{"formula": "FeZnSn2O6", "sg": "R3", "xc": "PBEsol+DMFT", "largest lasting moment of a d shell in the paramagnet [μB]": 3.846, "largest instantaneous moment of a d shell [μB]": 3.868}
{"formula": "Cs2CrF5", "sg": "P4/mmm", "xc": "PBEsol+DMFT", "largest lasting moment of a d shell in the paramagnet [μB]": 2.927, "largest instantaneous moment of a d shell [μB]": 3.010}
{"formula": "Al1 Hf1 N3 Nb1", "sg": "P-3m1, no. 164", "case": "33% unlike-species pairs, P-3m1 ordering", "xc": "PBEsol+DMFT", "largest lasting moment of a d shell in the paramagnet [μB]": 0.169, "largest instantaneous moment of a d shell [μB]": 1.628, "mass enhancement of the quasiparticles": 1.099}
{"formula": "Al5 Co1 Ni4", "sg": "P3m1, no. 156", "xc": "PBEsol+DMFT", "largest lasting moment of a d shell in the paramagnet [μB]": 0.552, "largest instantaneous moment of a d shell [μB]": 1.509, "mass enhancement of the quasiparticles": 1.590}
{"formula": "Al2 Pt1 Rh1", "sg": "I4/mmm, no. 139", "xc": "PBEsol+DMFT", "largest lasting moment of a d shell in the paramagnet [μB]": 0.040, "largest instantaneous moment of a d shell [μB]": 1.109, "mass enhancement of the quasiparticles": 1.039}
{"formula": "Si1 V1", "sg": "P213, no. 198", "xc": "PBEsol+DMFT", "largest lasting moment of a d shell in the paramagnet [μB]": 0.156, "largest instantaneous moment of a d shell [μB]": 1.870, "mass enhancement of the quasiparticles": 1.244}
{"formula": "Co6 Pd1 Pt5", "sg": "Immm, no. 71", "case": "(001) in-plane biaxial strain of +0.8%", "xc": "PBEsol+DMFT", "largest lasting moment of a d shell in the paramagnet [μB]": 1.382, "largest instantaneous moment of a d shell [μB]": 1.834, "mass enhancement of the quasiparticles": 3.199}
{"formula": "Co2PdSi2", "sg": "P3m1", "case": "on the lattice of Co2NiSi2", "xc": "PBEsol+DMFT", "largest lasting moment of a d shell in the paramagnet [μB]": 1.726, "largest instantaneous moment of a d shell [μB]": 1.908}
{"formula": "In1 Li1 Pd1 Zr1", "sg": "F-43m, no. 216", "xc": "PBEsol+DMFT", "largest lasting moment of a d shell in the paramagnet [μB]": 0.009, "largest instantaneous moment of a d shell [μB]": 0.803}
{"formula": "Cr2 Mo1 Zn12", "sg": "I4/m, no. 87", "case": "lattice fixed to that of Cr2MoAu12", "xc": "PBEsol+DMFT", "largest lasting moment of a d shell in the paramagnet [μB]": 4.008, "largest instantaneous moment of a d shell [μB]": 4.123}
{"formula": "Br12 Cr1 Cs4 Ge1", "sg": "R-3m, no. 166", "case": "uniaxial strain ∥ [0001]: +3%", "xc": "PBEsol+DMFT", "largest lasting moment of a d shell in the paramagnet [μB]": 3.021, "largest instantaneous moment of a d shell [μB]": 3.274}
{"formula": "Co1 Ge1 Mg1", "sg": "P4/nmm, no. 129", "xc": "PBEsol+DMFT", "largest lasting moment of a d shell in the paramagnet [μB]": 0.158, "largest instantaneous moment of a d shell [μB]": 1.369, "mass enhancement of the quasiparticles": 1.280}
{"formula": "C3 Ta1 Ti2", "sg": "P-3m1, no. 164", "xc": "PBEsol+DMFT", "largest lasting moment of a d shell in the paramagnet [μB]": 0.000, "largest instantaneous moment of a d shell [μB]": 1.499}
{"formula": "Fe1 Te1", "sg": "Fm-3m, no. 225", "xc": "PBEsol+DMFT", "remark": "not the ground state", "largest lasting moment of a d shell in the paramagnet [μB]": 2.413, "largest instantaneous moment of a d shell [μB]": 2.639}
{"formula": "Co2 Rh1 Sc3", "sg": "I4/mmm, no. 139", "case": "56% unlike-species pairs, I4/mmm ordering", "xc": "PBEsol+DMFT", "largest lasting moment of a d shell in the paramagnet [μB]": 0.218, "largest instantaneous moment of a d shell [μB]": 1.420, "mass enhancement of the quasiparticles": 1.393}
{"formula": "Ti3ZnN", "sg": "P63/mmc", "xc": "PBEsol+DMFT", "largest lasting moment of a d shell in the paramagnet [μB]": 0.109, "largest instantaneous moment of a d shell [μB]": 1.619, "mass enhancement of the quasiparticles": 1.218}